r²SCAN+U gives CaMnSi2O6 [C2/c, monoclinic] an average manganese spin moment with its induced spin polarisation included of 5 μ_B.

r²SCAN predicts that Na6MnS4 [P6_3mc, hexagonal] has an average manganese spin moment with its induced spin polarisation included of 5 μ_B.

r²SCAN+U gives Co3Cr(PO4)4 [Pm, monoclinic] an average chromium spin moment with its induced spin polarisation included of 3 μ_B.

r²SCAN gives Gd3Sb5O12 [I-43m, cubic] an average gadolinium spin moment with its induced spin polarisation included of 7 μ_B.

r²SCAN gives Sc4CoAl [F-43m, cubic] an average cobalt spin moment with its induced spin polarisation included of 0.31 μ_B.

r²SCAN+U gives Sr2NiMoO6 [I4/m, tetragonal] an average nickel spin moment with its induced spin polarisation included of 2 μ_B.

r²SCAN gives KIrAsO6 [P312, trigonal] an average iridium spin moment with its induced spin polarisation included of 2.9 μ_B.

r²SCAN+U predicts that Cs2WOF5 [I4mm] has an average tungsten spin moment with its induced spin polarisation included of 1 μ_B.

r²SCAN+U+rVV10 predicts that FePdBr4 [I-4, tetragonal] has an average iron spin moment with its induced spin polarisation included of 4 μ_B.

r²SCAN+U predicts that Ba2FeV2O8(OH) [P2_1/m, monoclinic] has an average iron spin moment with its induced spin polarisation included of 5 μ_B.

r²SCAN gives TiCo2Ga5 [I4/mmm, tetragonal] an average cobalt spin moment with its induced spin polarisation included of 0.32 μ_B.

r²SCAN predicts that Ag3Cd4F12 [Im-3] has an average silver spin moment with its induced spin polarisation included of 0.33 μ_B.

r²SCAN predicts that CoNiZn4 [Cmmm, orthorhombic] (remark: The state that began with all its spins parallel has lost its moments, and lies 2.5 meV per spin above this order in r2SCAN, which is far less than parallel spins do in the model. So its spins don't follow the model, and none of these values can be relied on) has an average cobalt spin moment with its induced spin polarisation included of 0.73 μ_B.

r²SCAN+U gives Sr2InMoO6 [P21/c] an average molybdenum spin moment with its induced spin polarisation included of 1 μ_B.

r²SCAN gives NbV2Al [Fm-3m] (remark: may be wrong, to judge by measurements) an average vanadium spin moment with its induced spin polarisation included of 2.08 μ_B.

r²SCAN predicts that Ba2ZrIrO6 [Fm-3m, cubic] has an average iridium spin moment with its induced spin polarisation included of 0.99 μ_B.

r²SCAN+U gives Ba2MnSbO6 [I4/mmm, tetragonal] an average manganese spin moment with its induced spin polarisation included of 4 μ_B.

r²SCAN+U gives Na2NiFeF7 [Imma, orthorhombic] an average nickel spin moment with its induced spin polarisation included of 2 μ_B and an average iron spin moment with its induced spin polarisation included of 5 μ_B.

r²SCAN gives Na2MnOsO6 [I4/m, tetragonal] an average manganese spin moment with its induced spin polarisation included of 3.27 μ_B.

r²SCAN+U predicts that KFe(HPO3)2 [P6_3mc, hexagonal] has an average iron spin moment with its induced spin polarisation included of 5 μ_B.

r²SCAN predicts that KGdCuO3 [C2/m, monoclinic] has an average gadolinium spin moment with its induced spin polarisation included of 6.99 μ_B and an average copper spin moment with its induced spin polarisation included of 0.61 μ_B.

r²SCAN predicts that Ag2RuF6 [C2/m, monoclinic] has an average ruthenium spin moment with its induced spin polarisation included of 2 μ_B.

r²SCAN gives NiCu [Pnma, orthorhombic] an average nickel spin moment with its induced spin polarisation included of 0.51 μ_B.

r²SCAN+rVV10 predicts that Cu(SO4)2 [C2/m, monoclinic] has an average copper spin moment with its induced spin polarisation included of 1 μ_B.

r²SCAN gives NiAu2GaO4 [P-3m1] an average nickel spin moment with its induced spin polarisation included of 1.11 μ_B.

r²SCAN+U+rVV10 predicts that K3AgMn2Cl8 [P-3m1, trigonal] has an average manganese spin moment with its induced spin polarisation included of 5 μ_B.

r²SCAN predicts that LaZn3Ti4O12 [Im-3, cubic] has an average titanium spin moment with its induced spin polarisation included of 0.20 μ_B.

r²SCAN+U gives Ra2EuWO6 [Fm-3m, cubic] an average europium spin moment with its induced spin polarisation included of 6.99 μ_B.

r²SCAN gives K3Li2HgF9 [P-3m1, trigonal] an average mercury spin moment with its induced spin polarisation included of 2 μ_B.

r²SCAN predicts that CrMnFeAl [R3m, rhombohedral] has an average chromium spin moment with its induced spin polarisation included of 2.06 μ_B, an average manganese spin moment with its induced spin polarisation included of 3.02 μ_B and an average iron spin moment with its induced spin polarisation included of 2.34 μ_B.

r²SCAN predicts that Fe3AlC [R-3m, rhombohedral] (remark: The state that began with all its spins parallel lies 82 meV per spin above this order in r2SCAN, which is far less than in the model. So its spins don't follow the model, and none of these values can be relied on) has an average iron spin moment with its induced spin polarisation included of 2.09 μ_B.

r²SCAN+U predicts that spodiosite-type Ca2CrO4Cl has an average chromium spin moment with its induced spin polarisation included of 1 μ_B.